DFT results

1. D022 VPd₃ (100) surface, t_film = 7.6 Å: BLYP (remark: not the ground state; doubtful) WF 4.26 eV
2. cubic LiTiPd₆ (110) surface in Fm3̄m, cubic: r2SCAN WF 4.37 eV
3. monoclinic TiW (001) surface in P2₁/m, monoclinic, terminated by Ti₃W over 4 W: r2SCAN WF 4.42 eV
4. tetragonal TiPt₂Cd (112) surface in I4/mmm, tetragonal: r2SCAN WF 4.39 eV
5. tetragonal Rh₂TiAl (101) surface in I4/mmm, tetragonal, terminated by half a layer of Rh over Ti: r2SCAN WF 4.00 eV
6. tetragonal ZrRhCu₂ (114) surface in I4/mmm, tetragonal: r2SCAN+rVV10 WF 4.29 eV
7. tetragonal Pt₅CdAs (001) surface in P4/mmm, tetragonal: r2SCAN WF 5.27 eV
8. orthorhombic TiNiAl₂ (001) surface in Cmcm, orthorhombic, t_film = 9.4 Å: PBEsol WF 4.05 eV
9. monoclinic La₆Au₂N (011) surface in P2₁/c, monoclinic: r2SCAN WF 3.00 eV
10. orthorhombic Mg₂ZnSi (010) surface in Amm2, orthorhombic, t_film = 5.8 Å: r2SCAN WF 4.12 eV
11. tetragonal BaAuSn₃ (110) surface in I4mm, tetragonal: r2SCAN WF 3.51 eV
12. Ba2MgIn6 in P-3m1, (10-11) surface, ending in Mg over 2 In: r2SCAN WF 3.78 eV
13. orthorhombic CaYRh₂Ga (011) surface in Imm2, orthorhombic, terminated by Rh over Ca: r2SCAN WF 2.90 eV
14. hexagonal Sr₃NBi (112̄0) surface in P6₃/mmc, hexagonal, t_film = 14.5 Å: PBEsol+D3(BJ) WF 1.40 eV
15. rhombohedral Re₃C (112̄6) surface in R3̄c, rhombohedral: r2SCAN WF 4.70 eV
16. hexagonal Au₂InGa₂ (101̄1) surface in P6₃/mmc, hexagonal, terminated by Au over Ga: r2SCAN WF 4.29 eV